Calculated properties

crystal	symmetry	functional	result
K2NiF4-type Sr2ZrO4	-	revTPSS	volume of the conventional unit cell 218.7 Å³; number of formula units Z 2; volume per atom 15.62 Å³
RhB	I4/mmm	HISS+SOC	unit cell volume 91.78 Å³; number of formula units Z 4
trigonal Zr2Pt3S5Se5	P3m1	rev-vdW-DF2	volume of the conventional unit cell 316.3 Å³; number of formula units Z 1
orthorhombic Ag2GaAlO4	Pbcn	DFT-r2SCAN	conventional cell volume 367.4 Å³; number of formula units Z 4